DFT results

crystal, space group, system, functional, remark, result
Sc₂Se, #129, lattice fixed to that of Sc₂S, PBEsol, -, softest optical mode frequency at q = 0 (negative if unstable) 92.09 cm^-1
Pb2CdO2Cl2, C2/m, -, r²SCAN+rVV10, -, G 15.9 GPa; Young's modulus 41.7 GPa; Poisson ratio (ν) 0.31; D_calc 6.99 g/cm³; bulk modulus (K) 32.5 GPa; universal anisotropy factor AU 1.5
Ag₄Zn₃Al₂, #2, -, r²SCAN with the coupling to phonons, -, γ (r2SCAN) 5.46 mJ/(mol K²)
In₂AlAs₃ (110), #20, slab thickness = 5.6 Å, WC, "doubtful: the cells may differ in a second way, such as a distortion that only some of them made, so their differences needn't come from the stated change", calculated minimum direct band gap 0.825 eV
cubic Laves phase TaCr₂, -, -, rev-vdW-DF2+SOC, -, DOS within ~0.2 eV of EF 1.074 states/eV per atom
Sc₃MgNi, #11, -, r2SCAN, -, density of states at the Fermi level 0.69 per eV per atom
cuprite Cu₂O, -, substitutional Cl on the O site (ClO), HSE06, the host may rearrange around Cl_O(-1), metastable acceptor level (-/0) above Ev 1.14 eV; metastable acceptor level (-/0) below Ec 0.89 eV
PrRhC2, Amm2, -, r2SCAN, -, "CIE 1976 lightness 70; a* (CIELAB colour) 3; yellowness (b*) 7; CIE 1976 a,b chroma 7"